First-principles data

Dy3GaO6 in Cmc21, at 600 K by r2SCAN -> phonon frequency below which 50% of the heat is carried 53 cm^-1, phonon frequency below which 90% of the heat is carried 150 cm^-1
Ce4CS3 in P2/c by r2SCAN -> magnetization M 0.00 μB/atom
La$_2$MnPt$_6$B in R$\bar{3}$m by r2SCAN -> size of the Mn NMR quadrupolar coupling C$_Q$ 72.0 MHz, maximum manganese nuclear quadrupole resonance (NQR) frequency 21.6 MHz, EFG V$_{zz}$ (B) -0.15 ×10²¹ V/m², (V$_{xx}$ − V$_{yy}$)/V$_{zz}$ at the B site 0.00, size of the B NMR quadrupolar coupling C$_Q$ 0.145 MHz, maximum boron nuclear quadrupole resonance (NQR) frequency 0.072 MHz
HgGaSbTe in R3m by HSE06 -> magnetization M 0.00 μB/atom
Ca$_8$AsP$_3$I$_4$ in R$\bar{3}$m, $\mathrm{Pr_{Ca}}$, site 6c at 0 0 0.27 by HSE06 (remark: further charges may be stable; 4f levels left out) -> (+/0) defect level above the top of the valence band 2.11 eV, donor ionization energy (+/0) 0.15 eV
RbAg2SnCl8 in P-1 by r2SCAN+rVV10 -> Fermi-level density of states g(E$_F$) in the presence of SOC 0.14 per eV per atom
NbRh$_5$Zn$_2$ in I4/mmm by r2SCAN -> ρ × λ (worst axis) 14.2 ×10⁻¹⁶ Ω m²
4H-SiC in P63mc, Ge on Si's site next to S on C's site by HSE06 -> (2+/+) defect level above the top of the valence band 2.58 eV, (2+/+) defect level below the bottom of the conduction band 0.56 eV, (+/0) defect level above the top of the valence band 2.76 eV, donor ionization energy (+/0) 0.38 eV
Fe$_3$Al$_2$Si$_4$ in Cmcm by r2SCAN with spin–orbit coupling (remark: The undoped crystal's own electrons and holes change the coefficient by 10 μV/K or more up to 10²¹ per cm³ at 300 K, up to 10²¹ at 600 K and up to 10²¹ at 900 K, and the second set's often at heavier doping and lower temperature too. Those values hang on the overlap, and on giving electrons and holes the same relaxation time) -> σ/τ (undoped, 300 K) 210 ×10¹⁸ per Ω m s, σ/τ (undoped, 600 K) 210 ×10¹⁸ per Ω m s, σ/τ (undoped, 900 K) 210 ×10¹⁸ per Ω m s
In$_5$Al$_2$Sb$_7$ in Imm2, $\mathrm{Vac_{Sb}}^{0}$ (site 2 of 4), 28-atom cell, from the pure elements by PET-OMat-S (machine-learned potential) -> formation enthalpy 2.63 eV
Ta$_2$VMn in P4/mmm by r2SCAN -> density of states at the Fermi level 0.99 per eV per atom
CoNi$_2$ in Immm, (015) face by r2SCAN -> surface energy γ 2.47 J m⁻²